[r2SCAN+rVV10] InSe3 (space group P1, triclinic): average vibrational frequency of the indium atoms = 120 1/cm, average vibrational frequency of the selenium atoms = 135 1/cm
[r²SCAN] Mn6CAs2 (space group P-31m), at 10 GPa (remark: doubtful): mean atomic volume = 13.5 Å3/atom
[r2SCAN+rVV10] Sr2ZnAs2 (space group Ibam, orthorhombic): linear pressure coefficient of E_g = -19.5 meV/GPa, calculated dE_g/d ln V = 0.99 eV, calculated direct-gap volume deformation potential a_V = 1.01 eV, B = 50.8 GPa
[PET-MAD-S 1.6 (machine-learned potential)] LaAlH6 (space group Fm-3m, cubic) (remark: without LO-TO splitting): highest optical phonon frequency at Γ = 1918 1/cm
[r2SCAN+rVV10] ZnSe(100)/MoSe2(0001) interface, lattice match 2: interfacial work of separation = 0.323 J m⁻², d_min (film–substrate) = 2.87 Å, interface dipole Δ = 0.423 eV
[DFT-LDA] MgNi2Cl6 (space group C2/m): total magnetic moment per atom = 0.44 μ_B/atom
[r²SCAN] Y2BiRuO8 (space group Cmmm): magnitude of the Ru spin magnetic moment with spin-orbit coupling = 0.56 μB
[Eliashberg theory (on r2SCAN's linear response, with PBEsol's spin-orbit correction)] TaNbW (space group Fmm2, orthorhombic): Sommerfeld constant from r2SCAN with any spin-orbit coupling correction included = 10.54 mJ/(mol K²), anisotropic Eliashberg T_c (r2SCAN, with any spin-orbit correction) = 2.9 K, electron-phonon mass enhancement parameter λ at the r2SCAN level, after any spin-orbit coupling correction = 0.61, r2SCAN superconducting transition temperature from isotropic Eliashberg theory including any spin-orbit correction = 2.6 K, r2SCAN Fermi-surface spread of the superconducting gap Δ_k, including any spin-orbit correction = 48 %, clean-limit λ_L (r2SCAN, SOC-corrected where applicable) = 34 nm
[SevenNet-l3i5 (machine-learned potential)] ZnHfAs2 (space group R-3m, rhombohedral): min. optical phonon freq. at Γ (imag. as negative) = 60.01 1/cm
[HSE] Na2YBiTe2Se2 (space group P2/m, monoclinic): mean atomic volume = 29.6 Å3/atom
[mBJ] Cs2SrSnGeSe4 (space group Cm, monoclinic): calculated band gap = 1.31 eV
[r2SCAN+U] CuFeCr2O7 (space group P1, triclinic): average net Bader charge per Cu atom = 1.25 e, average net Bader charge per Fe atom = 1.96 e, average net Bader charge per Cr atom = 2.10 e, average net Bader charge per O atom = -1.06 e
[r²SCAN] ScNi4Al (space group F-43m): free-carrier plasma frequency = 3.67 eV, RMS Fermi velocity = 2.92 ×10⁵ m/s, bulk resistivity × electron mean free path = 11.2 ×10⁻¹⁶ Ω m²
[r2SCAN with HSE06 band edges] Mg2CdZnS4 (space group I-42m, tetragonal), Li_Mg center: full width at half maximum of the emission band at room temperature for electron capture at charge 0 = 0.48 eV
[r²SCAN] YPt5Al (space group P4/mmm, tetragonal): Y 4d PDOS at E_F (states/eV/Y atom) = 0.33, Pt 5d PDOS at E_F (states/eV/Pt atom) = 0.51, Al 3p PDOS at E_F (states/eV/Al atom) = 0.21
[r2SCAN with HSE06 band edges] InN (space group F-43m, cubic), Mn_In center (remark: further charges may be stable): number of unpaired electrons in the +2 charge state = 2
[HSE06 with spin–orbit coupling] La2MgZnS5 (space group Cmc2_1, orthorhombic), electrons: peak thermoelectric power factor per relaxation time at room temperature = 3.7 ×10¹⁰ W/(m K² s), peak thermoelectric power factor per relaxation time at 600 K = 10 ×10¹⁰ W/(m K² s), peak thermoelectric power factor per relaxation time at 900 K = 17 ×10¹⁰ W/(m K² s)
[r²SCAN] NaSbF6 (space group P2_1/c, monoclinic): ρ = 3.37 g/cc, energy above the lowest-energy combination of other phases = -191 meV/atom, atomisation energy per atom = 3.84 eV atom⁻¹
[r2SCAN with HSE06 band edges] Na4CdU3N8 (space group R-3m), interstitial N, in equilibrium with the phases into which the crystal would decompose: defect formation energy ΔH_D,q (q = -1, E_F = E_V) = 2.64 eV, defect formation energy ΔH_D,q (q = -3, E_F = E_V) = 8.08 eV
[r²SCAN] Sr2AuN (space group R3m), (11-20) surface, 5.7 Å film: calculated E_g (direct) = 0.398 eV
[r2SCAN+rVV10] Fm-3m CaS(100) on F-43m GaN(100): interfacial work of separation = 1.10 J m⁻², d_min (film–substrate) = 2.26 Å, interface dipole Δ = -0.34 eV
[r2SCAN+U] KCrSnO4 (space group Pm, monoclinic): splitting between the top valence band and the next same-spin band = 0.16 eV
[SevenNet-0 (machine-learned potential)] K2PtSe2 (space group Cmc2_1, orthorhombic): min. optical phonon freq. at Γ (imag. as negative) = 21.27 1/cm
[r2SCAN+U+rVV10] CoPaI6 (space group P-31m): magnitude of the Co spin magnetic moment with spin-orbit coupling = 1.98 μB